Computed values

formula, space group, theory, remark, total spin moment per formula unit [μB]
cubic MnZn, Pm-3m, r²SCAN, other calculations of this phase find no net moment, 3.83
tetragonal CeCu2Si2, I4/mmm, BLYP, in its own antiferromagnetic order, 0.00
hexagonal Mn3FeSiO7, P6_3, PBE+U, another spin order may be lower, 19.00
tetragonal Y2Au2In, P4/mbm, r²SCAN, -, 0.00
hexagonal diiron phosphide, P-62m, r²SCAN, -, 3.14
trigonal nickel gallium sulfide, P-3m1, r²SCAN, -, 2.00
trigonal La2RuIr3, P-3m1, r2SCAN+rVV10, the magnetic order is undecided, 0.00
triclinic Co3GaGe3, P-1, r²SCAN, the magnetic order is undecided, 0.00
cubic Nd3SiN, Pm-3m, HISS, "doubtful: the cells may be in different spin or electronic states, so their differences needn't come from the stated change; another spin order may be lower", 10.15
monoclinic Pt4Ni, C2/m, PBEsol+SOC, other calculations of this phase find no net moment, 1.17
monoclinic Rb2NiTe2, C2/m, r2SCAN+rVV10, -, 0.00
triclinic Nd4Ni3MnO12, P-1, r2SCAN+U, 4f moments left out, 7.0
tetragonal RbTaPdAs2, I-4m2, r2SCAN+rVV10, -, 0.00
monoclinic CaMnGe2, P2_1/m, r²SCAN, -, 0.00
alpha-ferric oxide, R-3c, r2SCAN+U, -, 0.00
trigonal CaMnWO6, P312, BEEF-vdW, another spin order may be lower, 3.00